## Ti3ZnAl2 (space group Cmmm)
TM results
volume of the unit cell: 186.5 Å³
number of formula units Z: 2
volume per atom: 15.54 Å³

## Pd3In (space group Pm-3m)
DFT (PBEsol) results
volume of the unit cell: 62.54 Å³
number of formula units Z: 1
volume per atom: 15.63 Å³